Y$_4$Ni$_2$Zn$_3$ [P2/m]; DFT (r2SCAN); conventional cell volume: 184.9 Å³; number of atoms in the cell: 9